DFT results

trigonal AlGa3N4 (space group P3m1, no. 156) was studied in r2SCAN, where its unit-cell parameter a equals 3.167 Å, its c-axis length equals 10.29 Å, its crystallographic density Dx equals 5.426 g/cm3, its average nearest-neighbor distance ⟨dNN⟩ equals 1.925 Å, its shortest Al nearest-neighbour distance equals 1.890 Å and its largest Al–ligand distance in the first coordination shell equals 1.915 Å. tetragonal NiPtAuTa (space group I-4m2, no. 119) was studied in PBEsol, where its min. optical phonon freq. at Γ (imag. as negative) equals 105.1 1/cm, its 300 K lattice-scattering resistivity in the basal plane equals 36.38 μΩ·cm, its c-axis resistivity due to electron-phonon scattering at 300 K equals 80.60 μΩ·cm, its λe-ph equals 0.438 and its electron mean free path (EMFP) at 300 K equals 4.554 nm. Within r2SCAN+rVV10 and r2SCAN, monoclinic InAgTeS (space group Cc, no. 9) is found to have a Tr(ε∞)/3 of 8.27. tetragonal AlGaCu2Te4 (space group I-42m, no. 121) was studied in r2SCAN+rVV10 and r2SCAN, where its Froehlich coupling parameter of the electron polaron equals 0.140, its binding energy of the electron polaron equals 4.0 meV, its electron effective mass including polaronic renormalisation equals 0.20 m_0, its valence-band Fröhlich constant equals 0.200, its hole-polaron binding energy Eb equals 5.7 meV and its polaronic hole mass equals 0.38 m_0. rhombohedral AlPtCaSr (space group R3m, no. 160) was studied in r2SCAN+rVV10, where its average Bader volume per Sr atom equals 30.6 Å³, its average Bader volume per Ca atom equals 31.2 Å³, its average Bader volume per Pt atom equals 47.0 Å³ and its average Bader volume per Al atom equals 16.1 Å³. monoclinic K2FeH3P2O8F2 (space group P2_1, no. 4) was studied in r2SCAN+U, where its Weiss constant θ equals -1.7 K. tetragonal ScInAs2O8 (space group I-4m2, no. 119) was studied in r2SCAN, where its mean onsite force constant of the scandium atoms equals 209 N/m, its mean onsite force constant of the indium atoms equals 224 N/m, its mean onsite force constant of the arsenic atoms equals 785 N/m and its mean onsite force constant of the oxygen atoms equals 275 N/m. hexagonal VTe2 (space group P6_3mc, no. 186) ((0001) in-plane biaxial strain of +0.75%) was studied in rev-vdW-DF2, where its DOS spin polarization near EF equals 4.76 %, its highest spin moment of any atom equals 0.846 Bohr magnetons, its total energy per atom referenced to zero strain equals 0.558 meV/atom and its mean in-plane stress σ∥ (positive = tensile) equals 0.573 GPa. Within r2SCAN, orthorhombic VCa3N3 (space group Cmcm, no. 63) is found to have a crystallographic density Dx of 3.20 g/cm3, a decomposition energy (negative if stable) of -38 meV/atom and an energy of cohesion of 4.88 eV atom⁻¹. Within r2SCAN, triclinic SrMgSnP2O8 (space group P-1, no. 2) is found to have a vib. free energy (50 K) of 82 meV/atom, a vib. free energy (100 K) of 80 meV/atom, a vib. free energy (200 K) of 70 meV/atom, a vib. free energy (298 K) of 52 meV/atom, a vib. free energy (600 K) of -34 meV/atom and a vib. free energy (1000 K) of -200 meV/atom. Within r2SCAN, tetragonal Zn2Pt3Mn (space group P4/mmm, no. 123) is found to have a single-crystal elastic constant C11 of 313 GPa, a single-crystal elastic constant C12 of 97.0 GPa, a single-crystal elastic constant C13 of 166 GPa, a single-crystal elastic constant C33 of 235 GPa, a single-crystal elastic constant C44 of 93.3 GPa and a single-crystal elastic constant C66 of 65.9 GPa. a crystalline WC/Al2O3 stack was studied in r2SCAN with HSE06 band edges (remark: a learned potential made the glass; doubtful), where its p-SBH equals 4.143 eV. tetragonal FeMoV4 (space group P4/mmm, no. 123) was studied in r2SCAN, where its density of states at the Fermi level equals 0.61 per eV per atom. Within r2SCAN, tetragonal Co8Mn (space group I4/mmm, no. 139) is found to have a bulk modulus of 195 GPa. Within HSE06, a Si_{O} center in Si2N2O glass (site-to-site average) (remark: this method missed its lab check in oxides; a learned potential made the glass; often inside a band) is found to have a vertical level position in the gap measured from EV, charge change 0 to -1 of 4.84 eV and a vertical (Franck–Condon) 0 → -1 transition level below the CBM of -0.15 eV. orthorhombic Zn2IrTi (space group Pmmn, no. 59) was studied in r2SCAN, where its magnitude of e²qQ/h at the Zn site equals 9.14 MHz and its highest Zn NQR frequency equals 2.62 MHz. Within r2SCAN, trigonal VTiBa2S6 (space group P-3m1, no. 164) is found to have an electron effective mass m* of 2.70 m_0. rhombohedral Sn2Ta3Ti3 (space group R32, no. 155) was studied in r2SCAN, where its mean atomic volume equals 18.2 Å³ per atom. Within r2SCAN+rVV10, the monoclinic C6H8CdN10O4(0 0 1) surface (space group C2/c, no. 15) (H termination above H, C, half a layer of N, O, CNH, C, 2 N and H, from the bulk band edges) is found to have a surface EA of 1.18 eV. Within r2SCAN, tetragonal GaRhZr4 (space group I422, no. 97) is found to have an average Bader volume per Zr atom of 18.9 Å³, an average Bader volume per Rh atom of 23.3 Å³ and an average Bader volume per Ga atom of 20.7 Å³. Within TM, rhombohedral SnBaO3 (space group R-3, no. 148) is found to have a heat of formation of -2.31 eV atom⁻¹. BaTiV2O8 (space group P-3m1) was studied in HSE06, where its heat of formation equals -2.87 eV atom⁻¹. Within HSE06, Cs6WP4 (space group P63mc) is found to have a calculated band gap of 1.09 eV. Within r2SCAN, Ti4VCo5 (space group P4/mmm) is found to have a titanium 3d density of states at the Fermi energy per eV per titanium atom of 0.65, a vanadium 3d density of states at the Fermi energy per eV per vanadium atom of 0.74 and a cobalt 3d density of states at the Fermi energy per eV per cobalt atom of 0.18.